Simulation summary

r²SCAN run on WCoSi (Pnma) finished: density of states at the Fermi level = 0.47 per eV per atom
r²SCAN run on Ba2Pt12Ga7 (P-6) finished: density of states at the Fermi level = 0.40 per eV per atom
r²SCAN run on tetragonal AgNpSb2 (No. 129) finished: density of states at the Fermi level = 0.17 per eV per atom
r²SCAN run on monoclinic Fe2Y3Si4 (No. 12) finished: density of states at the Fermi level = 0.38 per eV per atom
r2SCAN+rVV10 run on tetragonal Sr6P3O2 (No. 139) finished: density of states at the Fermi level = 0.51 per eV per atom
r²SCAN run on La5Ni2Te (I4/mcm) finished: density of states at the Fermi level = 0.90 per eV per atom
r²SCAN run on tetragonal ordered CaIn2.5Ga0.5 (No. 139) finished: density of states at the Fermi level = 0.38 per eV per atom
r²SCAN run on orthorhombic PdSr3P4 (No. 71) finished: density of states at the Fermi level = 0.19 per eV per atom
r²SCAN run on Y6Ni13Al4 (Im-3m) finished: density of states at the Fermi level = 0.35 per eV per atom
r²SCAN run on tetragonal Sn2Co4YGe4 (No. 121) finished: density of states at the Fermi level = 0.36 per eV per atom
r²SCAN run on tetragonal InAuZr6 (No. 123) finished: density of states at the Fermi level = 0.88 per eV per atom
r²SCAN run on monoclinic ZrCr2Na3S6 (No. 12) finished: density of states at the Fermi level = 0.38 per eV per atom
r²SCAN run on Ta4MnSi (P4/mcc) finished: density of states at the Fermi level = 0.79 per eV per atom
r²SCAN run on fcc ScH2 finished: density of states at the Fermi level = 0.22 per eV per atom
r²SCAN run on orthorhombic Au5PdMn2 (No. 55) finished: density of states at the Fermi level = 0.42 per eV per atom
r²SCAN run on PtCuAu14 (Amm2) finished: density of states at the Fermi level = 0.36 per eV per atom